First-principles data

When Ca4PSbO [I4mm] is calculated with revPBE+D3(BJ), the V/N is 23 Å³ per atom.
We ran r2SCAN+rVV10 on Li2PtTe [Cmcm] and found that its V/N is 19 Å³ per atom.